Calculated properties

Formula, Symmetry, Case, Theory, Remark, Result
Rh2Ir3, I4/mmm, -, DFT (r2SCAN), -, worst-axis ρ_0λ 4.86 ×10⁻¹⁶ Ω m²
Li2Ga2Te3Se, C2, -, r2SCAN+rVV10, -, conduction-band density-of-states effective mass 0.92 m_e; conduction band effective density of states N_c at 300 K 2.2e+19 cm^-3; energy distance from the lowest conduction band to the next 0.06 eV; hole mass 0.55 m_e; valence band DOS mass 0.81 m_e; effective density of states at the valence band edge at 300 K 1.8e+19 cm^-3
Ba3CdPtO6, R-3c, -, DFT (r2SCAN), -, enthalpy of formation -2.15 eV/atom
FeSbSe, P21/c, "Co substituting for Fe, 1 in 12", optPBE-vdW, -, computed energy gap between occupied and unoccupied states 0.056 eV
Rb3ErTm2Te6, C2/m, -, hybrid DFT (HSE06), 4f levels left out, computed band gap 1.99 eV
Mg3Ir4Al7, C2/m, -, DFT (r2SCAN), -, real part of the dielectric function at 633 nm -1.1; ε_2 at 633 nm 11
Ba4Zn3Ge, Pmm2, -, DFT (r2SCAN), -, Ba 5d projected DOS at the Fermi level (states/eV per Ba atom) 0.86; Zn 3d projected DOS at the Fermi level (states/eV per Zn atom) 0.006; Ge 4s projected DOS at the Fermi level (states/eV per Ge atom) 0.006; Ge 4p projected DOS at the Fermi level (states/eV per Ge atom) 0.48
HoOsB4, Pbam, -, DFT (r2SCAN), -, ħω_p 2.98 eV; Fermi-surface rms average of v_F 5.00 ×10⁵ m/s; ρ·λ 29.6 ×10⁻¹⁶ Ω m²; minimum unscreened plasma frequency 2.69 eV; maximum plasma frequency 3.12 eV; ρλ product along the best axis 25.9 ×10⁻¹⁶ Ω m²